Computed values

According to Boltzmann equation in PET-MAD, on a structure that the potential relaxed and DFT didn't, KNaZn2Cl6 [C2/c] (temperature: 300) has a mean lattice thermal conductivity at 300 K by the Boltzmann equation in a learned potential of 0.68 W/(m K), a lattice thermal conductivity in its best direction at 300 K by the Boltzmann equation in a learned potential of 0.81 W/(m K), a lattice thermal conductivity in its worst direction at 300 K by the Boltzmann equation in a learned potential of 0.55 W/(m K), a ratio of the best direction's lattice thermal conductivity to the worst's at 300 K by the Boltzmann equation in a learned potential of 1.48, a mean lattice thermal conductivity with one isotope of each element at 300 K by the Boltzmann equation in a learned potential of 0.68 W/(m K) and a mean width of the phonons, as a share of their frequency, at 300 K by the Boltzmann equation in a learned potential of 7.4 %. As measured, Lu2O3 (Ia-3) has a thermal conductivity of 12.2 W/(m K) (undoped). According to Boltzmann equation in PET-MAD, on a structure that the potential relaxed and DFT didn't, Lu2O3 [Pbcn] (temperature: 300) has a mean lattice thermal conductivity at 300 K by the Boltzmann equation in a learned potential of 9.10 W/(m K), a lattice thermal conductivity in its best direction at 300 K by the Boltzmann equation in a learned potential of 9.70 W/(m K), a lattice thermal conductivity in its worst direction at 300 K by the Boltzmann equation in a learned potential of 8.19 W/(m K), a ratio of the best direction's lattice thermal conductivity to the worst's at 300 K by the Boltzmann equation in a learned potential of 1.18, a mean lattice thermal conductivity with one isotope of each element at 300 K by the Boltzmann equation in a learned potential of 9.10 W/(m K) and a mean width of the phonons, as a share of their frequency, at 300 K by the Boltzmann equation in a learned potential of 2.1 %.